Calculated properties

tetragonal Au<sub>5</sub>Co [P4/mmm, #123], -0.75% biaxial strain in the (001) plane; PBEsol+DMFT; highest long-lived on-site d-electron moment in the paramagnetic (PM) phase 1.740 μB; instantaneous d-shell moment (maximum over sites) 1.910 μB
Pb2TiNbO6 [P4/mmm], -1% biaxial strain in the (001) plane; PBEsol+DMFT; highest long-lived on-site d-electron moment in the paramagnetic (PM) phase 0.169 μB; instantaneous d-shell moment (maximum over sites) 1.453 μB; m*/m<sub>band</sub> 1.215
trigonal TiCsO<sub>6</sub>Cl [P312, #149]; PBEsol+DMFT; highest long-lived on-site d-electron moment in the paramagnetic (PM) phase 0.000 μB; instantaneous d-shell moment (maximum over sites) 1.152 μB
monoclinic ordered CoSbTe<sub>0.5</sub>S<sub>0.5</sub> [P2<sub>1</sub>, #4]; PBEsol+DMFT; highest long-lived on-site d-electron moment in the paramagnetic (PM) phase 0.102 μB; instantaneous d-shell moment (maximum over sites) 1.354 μB; m*/m<sub>band</sub> 1.262
trigonal CuNi<sub>2</sub> [P-3m1, #164], +0.75% biaxial strain in the (0001) plane; PBEsol+DMFT; highest long-lived on-site d-electron moment in the paramagnetic (PM) phase 0.293 μB; instantaneous d-shell moment (maximum over sites) 1.020 μB; m*/m<sub>band</sub> 2.209
cubic Ir<sub>3</sub>Fe [Pm-3m, #221], +1.5% biaxial strain in the (111) plane; PBEsol+DMFT; highest long-lived on-site d-electron moment in the paramagnetic (PM) phase 0.972 μB; instantaneous d-shell moment (maximum over sites) 2.110 μB; m*/m<sub>band</sub> 1.493
Ti3Se4 [P63/m], Ag substituting for Ti, 1 in 12; PBEsol+DMFT; highest long-lived on-site d-electron moment in the paramagnetic (PM) phase 0.311 μB; instantaneous d-shell moment (maximum over sites) 1.598 μB
tetragonal PtPdLaGe<sub>2</sub> [I-4m2, #119], on the lattice of CaPdPtGe2; PBEsol+DMFT; highest long-lived on-site d-electron moment in the paramagnetic (PM) phase 0.013 μB; instantaneous d-shell moment (maximum over sites) 0.745 μB; m*/m<sub>band</sub> 1.007
orthorhombic HgCu<sub>2</sub>SiS<sub>4</sub> [Pmn2<sub>1</sub>, #31], substitutional Pd on the Hg site, 1 in 4; PBEsol+DMFT; highest long-lived on-site d-electron moment in the paramagnetic (PM) phase 0.082 μB; instantaneous d-shell moment (maximum over sites) 0.521 μB
hexagonal PtFe<sub>3</sub>(0001) surface [P6<sub>3</sub>/mmc, #194], 10.6 Å film; PBEsol+DMFT; highest long-lived on-site d-electron moment in the paramagnetic (PM) phase 2.528 μB; instantaneous d-shell moment (maximum over sites) 2.779 μB
tetragonal Mn<sub>3</sub>P [I-4, #82], +1.6% uniaxial strain along [001]; PBEsol+DMFT; highest long-lived on-site d-electron moment in the paramagnetic (PM) phase 0.710 μB; instantaneous d-shell moment (maximum over sites) 2.167 μB; m*/m<sub>band</sub> 1.779
tetragonal NbTiSe [P4/nmm, #129], 2D sheet, 1 layer; PBEsol+DMFT; highest long-lived on-site d-electron moment in the paramagnetic (PM) phase 0.083 μB; instantaneous d-shell moment (maximum over sites) 1.737 μB; m*/m<sub>band</sub> 1.145
orthorhombic Ni<sub>3</sub>Pt<sub>2</sub>Mn [Pmmm, #47], at 12 GPa; PBEsol+DMFT; highest long-lived on-site d-electron moment in the paramagnetic (PM) phase 3.210 μB; instantaneous d-shell moment (maximum over sites) 3.453 μB
tetragonal CoIr<sub>2</sub>Zr [P4/mmm, #123], -3.6% biaxial strain in the (100) plane; PBEsol+DMFT; highest long-lived on-site d-electron moment in the paramagnetic (PM) phase 0.383 μB; instantaneous d-shell moment (maximum over sites) 1.514 μB; m*/m<sub>band</sub> 1.338
GeCu3O4 [Pc], on the lattice of SnCu3O4; PBEsol+DMFT; highest long-lived on-site d-electron moment in the paramagnetic (PM) phase 0.012 μB; instantaneous d-shell moment (maximum over sites) 0.260 μB; m*/m<sub>band</sub> 1.000
CuAu-type PtNi; PBEsol+DMFT; highest long-lived on-site d-electron moment in the paramagnetic (PM) phase 0.328 μB; instantaneous d-shell moment (maximum over sites) 1.067 μB; m*/m<sub>band</sub> 1.643